First-principles data

- V3B2(100) on top of ZnSnAs2(100): r²SCAN+rVV10 (remark: this method failed a lab check: work of separation) work of separation 2.95 J/m²